Task: estimate the PET-MAD-S 1.6 (machine-learned potential) result for potassium antimony hexafluoride (KSbF6) in Fm-3m.
Answer: cell volume (32 atoms) 733.6 Å³

Task: estimate the PBEsol result for Ca4Bi4O8IBrCl2 in Cm.
Answer: cell volume 777.9 Å³ and number of formula units Z 2

Task: estimate the r2SCAN+U result for FeV2O6 in C2/c.
Answer: cell volume (36 atoms) 490.7 Å³ and volume per atom 13.63 Å³

Q: What does PBE give for MnFe3P2 in Pm?
A: The cell volume is 203.2 Å³ and the number of formula units Z is 3.

Q: What does r2SCAN give for Na3Li29Cu10Al22 in I-43m?
A: The cell volume (128 atoms) is 1914 Å³ and the volume per atom is 14.95 Å³.

Q: What does r2SCAN give for MgZn4Ge in F-43m?
A: The cell volume is 391.2 Å³ and the number of atoms in the cell is 24.

Task: estimate the PBEsol result for Mg8Ag2In in Imm2.
Answer: cell volume 460.1 Å³ and number of formula units Z 2

Q: What does r2SCAN give for 6R-CaSi2 in R-3m?
A: The cell volume (hexagonal axes) is 393.3 Å³, the number of atoms in the cell is 18 and the volume per atom is 21.85 Å³.

Q: What does PBEsol give for zirconium sulfocarbide MAX phase?
A: The cell volume (8 atoms) is 120.2 Å³.

Task: estimate the PBEsol result for Sc2SnO5 in Cmc21.
Answer: cell volume (Z = 4) 375.5 Å³

Q: What does HSE06+D3 give for C6Br6 in P21/c?
A: The cell volume (Z = 2) is 555.0 Å³.

Q: What does HSEsol give for ZnAs in Pbca?
A: The cell volume is 304.2 Å³, the number of formula units Z is 8 and the volume per atom is 19.01 Å³.

Task: estimate the r2SCAN result for Rb4MgMoN4 in I222.
Answer: cell volume 417.2 Å³, number of formula units Z 2 and volume per atom 20.86 Å³

Task: estimate the SevenNet-0 (machine-learned potential) result for Fe4Ni in Fmmm.
Answer: cell volume (Z = 4) 227.5 Å³

Q: What does r2SCAN+U give for CuTcO4 in P3121?
A: The cell volume is 297.7 Å³ and the number of atoms in the cell is 18.

Q: What does CHGNet 0.3.0 (machine-learned potential) give for UNi2B2C in I4/mmm?
A: The cell volume is 127.9 Å³ and the number of atoms in the cell is 12.

Task: estimate the PET-OMat-S (machine-learned potential) result for NiCoIrAl3 in P4mm.
Answer: cell volume (Z = 1) 74.99 Å³

Task: estimate the PBE0 result for In3GaAlSb5 in Cm.
Answer: cell volume 648.8 Å³ and number of formula units Z 2

Q: What does MACE-MPA-0 (machine-learned potential) give for SbAlO3 in R-3c?
A: The cell volume (hexagonal axes) is 328.9 Å³, the number of formula units Z is 6 and the volume per atom is 10.96 Å³.

Q: What does r2SCAN+rVV10 give for Tl4Sb2S5 in Cm?
A: The cell volume (Z = 2) is 621.5 Å³.

Task: estimate the SCAN+rVV10 result for R-phase bismuth iron oxide.
Answer: cell volume (hexagonal axes) 366.5 Å³ and number of atoms in the cell 30

Task: estimate the PBEsol result for KAgReCl6 in P312.
Answer: cell volume (9 atoms) 251.0 Å³

Q: What does PBEsol give for MnCoNi6 in P4/mmm?
A: The cell volume is 85.17 Å³ and the number of formula units Z is 1.

Task: estimate the PET-OMAD-S+D3(BJ) (machine-learned potential) result for Li2HgSiSe4 in I-42m.
Answer: cell volume (16 atoms) 358.6 Å³

Q: What does PBEsol give for Mn2Mo3O8 in P63mc?
A: The cell volume is 289.4 Å³ and the number of atoms in the cell is 26.

Task: estimate the MACE-MPA-0+D3(BJ) (machine-learned potential) result for dipotassium manganese tetrafluoride (K2MnF4) in I4/mmm.
Answer: cell volume 239.1 Å³ and number of formula units Z 2

Q: What does r2SCAN+rVV10 give for TiPdNiAl in F-43m?
A: The cell volume is 219.2 Å³, the number of formula units Z is 4 and the volume per atom is 13.70 Å³.

Q: What does PET-OMAD-S (machine-learned potential) give for rock-salt ScSb in Fm-3m?
A: The cell volume is 195.4 Å³ and the number of atoms in the cell is 8.

Q: What does HSE06 give for RbNaIn2Br4 in P2/m?
A: The cell volume is 292.3 Å³ and the number of formula units Z is 1.

Task: estimate the r2SCAN result for HfTaV2Ge2 in P4mm.
Answer: cell volume 94.68 Å³ and number of atoms in the cell 6

Task: estimate the r2SCAN+U result for neptunium(IV) selenite (Np(SeO3)2) in P21/c.
Answer: cell volume (Z = 4) 532.8 Å³ and volume per atom 14.80 Å³

Task: estimate the r2SCAN+rVV10 result for Sr2HgAs2 in Pmmn.
Answer: cell volume (Z = 2) 283.6 Å³ and volume per atom 28.36 Å³